[r2SCAN+rVV10 shifted to the HSE06 gap] orthorhombic LaAg₅Te₄ (Immm): na(589 nm) = 3.39, index of refraction along b at a wavelength of 589 nm = 4.02, refractive index n in the crystallographic c direction at λ = 589 nm = 3.46
[r2SCAN+rVV10 shifted to the HSE06 gap] rhombohedral Rb₃CuSe₂ (R-3c): ordinary refractive index at 589 nm = 1.90, refractive index n in the crystallographic c direction at λ = 589 nm = 2.10
[r2SCAN+rVV10 shifted to the HSE06 gap] rhombohedral K₃Dy₃PaS₈ (R-3m): ordinary refractive index at 589 nm = 2.31, refractive index n in the crystallographic c direction at λ = 589 nm = 2.07
[r2SCAN+U shifted to the HSE06 gap] monoclinic FeTaO₄ (P2/c): index of refraction along b at a wavelength of 589 nm = 2.27, index of refraction at 589 nm almost perpendicular to the ab-plane = 2.34, index of refraction at 589 nm along a principal axis tilted 8° from a = 2.38
[r2SCAN+U shifted to the HSE06 gap] rhombohedral K₄MnF₆ (R-3c): ordinary refractive index at 589 nm = 1.43, refractive index n in the crystallographic c direction at λ = 589 nm = 1.44
[r2SCAN+rVV10 shifted to the HSE06 gap] triclinic Rb₄Ga₂S₅ (P-1): index of refraction at 589 nm along a principal axis tilted 16° from a = 1.99, n (λ = 589 nm, E at 27° to b) = 2.02, 589 nm refractive index for polarization 32° off the c-axis = 2.07
[r2SCAN+rVV10 shifted to the HSE06 gap] Rb2PdBrCl3 (Amm2): na(589 nm) = 1.62, index of refraction along b at a wavelength of 589 nm = 1.83, refractive index n in the crystallographic c direction at λ = 589 nm = 1.87
[r2SCAN shifted to the HSE06 gap] rhombohedral Na₃In₃HfS₈ (R-3m): ordinary refractive index at 589 nm = 2.64, refractive index n in the crystallographic c direction at λ = 589 nm = 2.36